DFT results

Task: estimate the r2SCAN+rVV10 result for La4SI5 in C2/m.
Answer: mean atoms-in-molecules (AIM) basin volume for La 25.3 Å³, mean atoms-in-molecules (AIM) basin volume for S 27.7 Å³ and mean atoms-in-molecules (AIM) basin volume for I 46.1 Å³

Task: estimate the vdW-DF2 result for rhombohedral HgZn3SeTe3 in #160 (P = 3 GPa).
Answer: lowest optical-branch frequency at the BZ center (negative for an imaginary mode) 12.60 cm⁻¹